A15 V3Sb, Si-for-Sb substitution (Si_Sb), substituted fraction x = 1/8 / PET-OMat-S (machine-learned potential) / substitution energy -0.97 eV
Mg3Zn2Cu in Cmmm / HSE06 hybrid DFT / volume 17.2 Å³ per atom
Yb2O2(CN2) in P-3m1, (0001) surface, ending in O over Yb / r2SCAN meta-GGA / surface energy 1.04 J/m²
MnFe5 in P63mc, (21-30)-oriented surface / r2SCAN meta-GGA / work function 3.97 eV
LiAgO in I4/mmm / r2SCAN meta-GGA / shear modulus 25.5 GPa / Young's modulus 68.5 GPa / Poisson ratio 0.34 / density 5.49 g/cm³ / hydrostatic bulk modulus 71.6 GPa / universal anisotropy index 2.0
ZnC8O4F4·4H2O in P-1, free holes / r²SCAN with spin–orbit coupling (remark: The holes are so heavy that they may hop rather than move in bands, which the calculation assumes) / Seebeck coefficient at 900 K (doping 1e+18 per cm³) 788 μV/K / Seebeck coefficient at 900 K (doping 1e+19 per cm³) 590 μV/K / Seebeck coefficient at 900 K (doping 1e+20 per cm³) 391 μV/K / Seebeck coefficient at 900 K (doping 1e+21 per cm³) 188 μV/K
Cmcm NbB(010) on R-3m Bi4Te3(01-15) / r²SCAN+rVV10 / shortest distance across 2.75 Å / interface dipole 0.181 eV
M-TbTaO4 / r2SCAN meta-GGA / elastic constant (C11) 291 GPa / elastic constant (C12) 85.5 GPa / elastic constant (C13) 151 GPa / elastic constant (C22) 247 GPa / elastic constant (C23) 104 GPa / elastic constant (C33) 301 GPa
Y7C2NI12 in P-1 / r²SCAN+rVV10 / electrons per atom (filled shells, Y 4d) 1.6 / band centre from the valence band top (filled shells, Y 4d) -2.59 eV / electrons per atom (filled shells, C 2p) 3.1 / band centre from the valence band top (filled shells, C 2p) -2.98 eV / electrons per atom (filled shells, N 2p) 4.1 / band centre from the valence band top (filled shells, N 2p) -2.69 eV
FrRuF6 in R-3m, neutral F monovacancy (V_F), calculated in a cell of 24 atoms / r2SCAN meta-GGA / calculated gap between filled and empty levels 0.132 eV
YMgCu2 in Amm2 / r2SCAN meta-GGA / permittivity at 633 nm (ε1) -12 / permittivity at 633 nm (ε2) 14
Ti3Nb2Pt in Cmmm / r2SCAN meta-GGA / interband ε2 (0.5 eV) 105 / interband ε2 (0.75 eV) 76 / interband ε2 (1 eV) 63 / interband ε2 (1.25 eV) 45 / interband ε2 (1.5 eV) 31 / interband ε2 (2 eV) 23